Simulation summary

We ran DFT (r2SCAN) on triclinic LaMg2GaO5 (space group P-1, triclinic) and found that its volume per atom is 11.1 Å³ per atom.

When tetragonal YCu2GaSi (space group I4mm, tetragonal) is calculated with DFT (r2SCAN), the volume per atom is 16.2 Å³ per atom.

When monoclinic YHfTi2N4 (space group P2/m, monoclinic) is calculated with PET-OMat-S (machine-learned potential), the volume per atom is 11.3 Å³ per atom.

When Tl3Ba2PaS6 (space group C2/m) is calculated with r2SCAN+rVV10, the volume per atom is 30.0 Å³ per atom.